Calculated properties

Ca2Ti2Ni3Si3 (Pm)
functional: DFT-PBE
net moment: 0.00 μB per formula unit

Sn2TeSe (Pm)
functional: r2SCAN+rVV10
net moment: 0.00 μB per formula unit

Ni3GeSe5 (P2/m)
functional: DFT-r2SCAN
net moment: 0.00 μB per formula unit

cobalt tantalum tungsten oxide (Co2TaWO8) (P2)
functional: r2SCAN+U
net moment: 0.00 μB per formula unit

lutetium iron carbide (LuFeC4) (I4/mmm)
functional: DFT-PBE
net moment: 0.00 μB per formula unit

FeCo2Rh intermetallic (Pnma)
functional: DFT-PBEsol
remark: another spin order may be lower
net moment: 5.93 μB per formula unit

strontium ruthenium tin oxide (Sr2RuSnO6) (P4/mmm)
functional: DFT-PBEsol
remark: not the ground state
net moment: 1.55 μB per formula unit

magnesium zinc tin oxide (MgZnSnO4) (Imma)
functional: DFT-r2SCAN
net moment: 0.00 μB per formula unit

HfAu2Zn intermetallic (Fm-3m)
functional: DFT-r2SCAN
net moment: 0.00 μB per formula unit

Ce15B8N25 (R-3c)
functional: B3LYP
net moment: 9.00 μB per formula unit

GaAlSiO4 (Pna21)
functional: DFT-r2SCAN
net moment: 0.00 μB per formula unit

BaSrCaWO6 (Cm)
functional: r2SCAN+rVV10
net moment: 0.00 μB per formula unit

Ni3Fe intermetallic (Fm-3m)
functional: DFT-r2SCAN
remark: another spin order may be lower
net moment: 4.70 μB per formula unit

MnCo2Pt9 intermetallic (P4/mmm)
functional: DFT (LDA)
net moment: 9.65 μB per formula unit

Re7Fe3 intermetallic (P21)
functional: DFT-r2SCAN
net moment: 5.82 μB per formula unit

BeSiSb2 (I-42d)
functional: r2SCAN+rVV10
net moment: 0.00 μB per formula unit